DFT results

Compound  Space group  Functional  Result
Cs3BrI2  C2/m  AM05  unit cell volume 1120 Å³; number of atoms in the cell 24
AuCu2Zn  P4/mmm  optB88-vdW  unit cell volume 56.27 Å³; number of formula units Z 1
GeHfO3  Amm2  PBE+U  unit cell volume 142.5 Å³; number of formula units Z 2
TiAgGa2  P3m1  MACE-MPA-0 (machine-learned potential)  unit cell volume 68.59 Å³; number of formula units Z 1
MgCd3  I4/mmm  LDA  unit cell volume 158.9 Å³; number of formula units Z 2; volume per atom 19.87 Å³
Tl3InTiGeO10  P21/m  HSE  unit cell volume 391.0 Å³; number of formula units Z 2
YGaAlAs3  C222_1  r²SCAN  unit cell volume 629.5 Å³; number of atoms in the cell 24
ZrMoC2  P6_3/mmc  HSE12+SOC  unit cell volume 89.26 Å³; number of atoms in the cell 8